First-principles data

According to PET-OMAD-S (machine-learned potential), TaV (Pm-3m) has an isotropic shear modulus μ (Hill approximation) of 25.06 GPa, a Young's modulus (Voigt–Reuss–Hill average) of 71.66 GPa, a maximum zone-centre vibrational frequency of the computational cell of 237.9 cm⁻¹, a mixing enthalpy (reference states: V and Ta, both in space group Im-3m) of 16.89 meV atom⁻¹, a polycrystalline Poisson's ratio ν (Hill average) of 0.430 and a longitudinal sound velocity vl (polycrystalline) of 4.021 km s⁻¹.
At the CHGNet 0.3.0 (machine-learned potential) level, Ca₆CoNiTi₂O₁₂ (R32) shows an isotropic shear modulus μ (Hill approximation) of 47.24 GPa, a Young's modulus (Voigt–Reuss–Hill average) of 123.1 GPa, a maximum zone-centre vibrational frequency of the computational cell of 605.3 cm⁻¹, a ΔH_mix relative to Ca₃NiTiO₆ (R-3c) and Ca₃CoTiO₆ (R-3c) of -0.242 meV atom⁻¹, a polycrystalline Poisson's ratio ν (Hill average) of 0.303 and a longitudinal sound velocity vl (polycrystalline) of 6.487 km s⁻¹.
At the PET-OMAD-S (machine-learned potential) level, SrSi (Cmcm) shows an isotropic shear modulus μ (Hill approximation) of 28.16 GPa, a Young's modulus (Voigt–Reuss–Hill average) of 69.30 GPa, a polycrystalline Poisson's ratio ν (Hill average) of 0.231, a longitudinal sound velocity vl (polycrystalline) of 4.730 km s⁻¹, a polycrystalline transverse sound velocity of 2.799 km s⁻¹ and a Debye temperature from elastic wave velocities of 308.7 K.
At the PET-OMAD-S (machine-learned potential) level, TaAl₂ (P6/mmm) shows an isotropic shear modulus μ (Hill approximation) of 56.67 GPa, a Young's modulus (Voigt–Reuss–Hill average) of 149.6 GPa, a c11 of 191.8 GPa, a c12 of 117.7 GPa, a c13 of 87.50 GPa and a c33 of 280.0 GPa.